Simulation summary

Formula  Functional  Remark  Result
amorphous Si$_{0.52}$Ge$_{0.34}$Al$_{0.14}$O$_{x}$  r2SCAN+rVV10  a learned potential made the glass  harmonic c$_{V}$ at 100 K 0.243 J/g·K; harmonic c$_{V}$ at 150 K 0.369 J/g·K; harmonic c$_{V}$ at 200 K 0.472 J/g·K; harmonic c$_{V}$ at 250 K 0.558 J/g·K; harmonic c$_{V}$ at 300 K 0.628 J/g·K; harmonic c$_{V}$ at 400 K 0.732 J/g·K
amorphous Ti$_{0.35}$Si$_{0.33}$Nb$_{0.32}$O$_{x}$  r2SCAN+rVV10  a learned potential made the glass  harmonic c$_{V}$ at 100 K 0.233 J/g·K; harmonic c$_{V}$ at 150 K 0.358 J/g·K; harmonic c$_{V}$ at 200 K 0.458 J/g·K; harmonic c$_{V}$ at 250 K 0.536 J/g·K; harmonic c$_{V}$ at 300 K 0.598 J/g·K; harmonic c$_{V}$ at 400 K 0.684 J/g·K
amorphous Al$_{0.71}$Na$_{0.29}$O$_{x}$  r2SCAN+rVV10  a learned potential made the glass  harmonic c$_{V}$ at 500 K 1.04 J/g·K; harmonic c$_{V}$ at 600 K 1.09 J/g·K
amorphous Al59Sr29Hf12 oxide  r2SCAN+rVV10  a learned potential made the glass  harmonic c$_{V}$ at 100 K 0.201 J/g·K; harmonic c$_{V}$ at 150 K 0.303 J/g·K; harmonic c$_{V}$ at 200 K 0.385 J/g·K; harmonic c$_{V}$ at 250 K 0.451 J/g·K; harmonic c$_{V}$ at 300 K 0.501 J/g·K; harmonic c$_{V}$ at 400 K 0.569 J/g·K
amorphous Ti$_{0.61}$Al$_{0.39}$O$_{x}$  r2SCAN+rVV10  a learned potential made the glass  harmonic c$_{V}$ at 500 K 0.877 J/g·K; harmonic c$_{V}$ at 600 K 0.915 J/g·K
amorphous Ta$_{0.74}$Mg$_{0.19}$Al$_{0.07}$O$_{x}$  r2SCAN+rVV10  a learned potential made the glass  harmonic c$_{V}$ at 100 K 0.136 J/g·K; harmonic c$_{V}$ at 150 K 0.203 J/g·K; harmonic c$_{V}$ at 200 K 0.257 J/g·K; harmonic c$_{V}$ at 250 K 0.297 J/g·K; harmonic c$_{V}$ at 300 K 0.328 J/g·K; harmonic c$_{V}$ at 400 K 0.369 J/g·K
amorphous Si71Ca29 oxide  r2SCAN+rVV10  a learned potential made the glass  harmonic c$_{V}$ at 500 K 0.931 J/g·K; harmonic c$_{V}$ at 600 K 0.984 J/g·K
amorphous As23Te77  r2SCAN+rVV10  a learned potential made the glass  harmonic c$_{V}$ at 500 K 0.214 J/g·K; harmonic c$_{V}$ at 600 K 0.214 J/g·K
amorphous Fe$_{0.76}$B$_{0.16}$Zr$_{0.08}$  r2SCAN meta-GGA  a learned potential made the glass  harmonic c$_{V}$ at 500 K 0.459 J/g·K; harmonic c$_{V}$ at 600 K 0.467 J/g·K
amorphous Hf$_{0.59}$Ge$_{0.22}$Ta$_{0.19}$O$_{x}$  r2SCAN+rVV10  a learned potential made the glass  harmonic c$_{V}$ at 500 K 0.359 J/g·K; harmonic c$_{V}$ at 600 K 0.372 J/g·K
amorphous S$_{0.56}$Sb$_{0.44}$  r2SCAN+rVV10  a learned potential made the glass  harmonic c$_{V}$ at 100 K 0.222 J/g·K; harmonic c$_{V}$ at 150 K 0.273 J/g·K; harmonic c$_{V}$ at 200 K 0.301 J/g·K; harmonic c$_{V}$ at 250 K 0.316 J/g·K; harmonic c$_{V}$ at 300 K 0.325 J/g·K; harmonic c$_{V}$ at 400 K 0.335 J/g·K
amorphous silicon-carbon (35 at.% Si and 65 at.% C, mass density 2.462 g cm⁻³)  r2SCAN+rVV10  a learned potential made the glass  harmonic c$_{V}$ at 500 K 1.07 J/g·K; harmonic c$_{V}$ at 600 K 1.15 J/g·K